Calculated properties

Crystal & Space group & Case & Functional & Remark & Result \\
\hline
La$_2$Pt$_3$Ga$_4$Al & P-4m2 & - & DFT-r2SCAN & - & free-carrier plasma frequency 4.35 eV; square root of the mean-square Fermi velocity 5.13 ×10⁵ m/s; product of resistivity and mean free path 14.5 ×10⁻¹⁶ Ω m²; minimum unscreened plasma frequency 2.68 eV; ħω_p (max) 4.98 eV; ρλ product along the best axis 11.2 ×10⁻¹⁶ Ω m² \\
CaInBi$_4$ & Cmcm & - & r²SCAN+rVV10 & - & real relative permittivity (n² − k²) at 633 nm -20; ε$_2$ at 633 nm 14 \\
AgIrBr$_6$ & C2/m & - & r²SCAN+rVV10 & - & Ag 4d electron count per atom (filled states) 9.6; E$_F$-referenced center of mass of the occupied Ag 4d partial DOS -3.85 eV; Ir 5d electron count per atom (filled states) 7.5; E$_F$-referenced center of mass of the occupied Ir 5d partial DOS -2.59 eV; Br 4p electron count per atom (filled states) 5.2; E$_F$-referenced center of mass of the occupied Br 4p partial DOS -2.58 eV \\
C15 EuPt$_2$ & - & - & DFT-PBEsol & - & majority-spin plasma energy 2.7 eV; N(E$_F$) for majority spin 0.56 per eV per atom; electron-phonon coupling strength in the majority-spin channel 0.20; majority-spin transport electron-phonon coupling constant 0.22; ω$_p$ for minority-spin electrons 3.3 eV; minority-spin electronic density of states N_↓(E$_F$) 0.61 per eV per atom \\
CaIr$_2$GeSi & I4mm & - & DFT-r2SCAN & - & size of the Ge NMR quadrupolar coupling C$_Q$ 4.36 MHz; highest pure quadrupole resonance frequency of germanium 0.726 MHz; main component V$_{zz}$ of the EFG tensor at Si 2.02 ×10²¹ V/m²; quadrupole asymmetry parameter for silicon 0.00 \\
Hf4InSnB2 & P-6m2 & - & DFT-r2SCAN & - & unscreened Drude plasma energy 4.15 eV; minimum Drude plasma frequency over polarization directions 1.48 eV; lowest plasmon energy 16.05 eV; absorptance averaged over the solar spectrum in the opaque limit 47 %; luminous transmittance T$_{lum}$ for a 10 nm thin film 32 %; bandwidth of hyperbolic dispersion 0.00 eV \\
Mg2SiGeP2As2 & P1 & P1 order with 58% unlike pairs & DFT-HSE06 & - & calculated electronic band gap 1.97 eV \\
AlOF (aluminum oxyfluoride) & Pnma & - & r²SCAN shifted to the HSE06 gap & - & static index of refraction (electronic only) 1.52; electronic dielectric constant 2.31; index of refraction n for 589 nm light 1.53; birefringence Δn at long wavelengths 0.013; Δn at 589 nm 0.013; Abbe's number 98 \\
Heusler ScCu2Ga & Fm-3m & (110) surface, 10.8 Å film & DFT-r2SCAN & - & E$_{surf}$ 1.53 J/m^2 \\
MnRh$_3$ & Cmmm & - & DFT-r2SCAN & - & mean atomic volume 13.8 Å^3/atom \\
Ir$_7$Zn & Fm-3m & - & SCAN & doubtful & N(E) within ~0.2 eV of E$_F$ 0.696 states/eV per atom \\
InNbO$_4$ (indium niobate) & C2/m & - & r²SCAN shifted to the HSE06 gap & - & direct absorption onset at α = 1 μm⁻¹ 5.45 eV; calculated absorption threshold measured from the band-gap energy 0.39 eV; direct absorption onset at α = 10 μm⁻¹ 5.62 eV; direct absorption coefficient at 589 nm 0.00 per μm; theoretical maximum power conversion efficiency of a 0.5 μm thick solar cell from direct absorption 0.0 % \\